First-principles data

Within GAM, Sc2GeTe4 [Fd-3m] is found to have a cell volume V of 1915 Å³ and a number of formula units Z of 8.
CsYTe3O8 [R-3] was studied in r²SCAN+rVV10, where its cell volume V (hexagonal axes, Z = 6) equals 1326 Å³ and its volume per atom equals 17.00 Å³.
Within PBEsol, ordered Na0.5Li0.5InSe2 [C2221] is found to have a cell volume V (32 atoms) of 936.7 Å³.
Within PBEsol, InTlBi2 [P3m1] is found to have a cell volume V (Z = 1) of 156.5 Å³.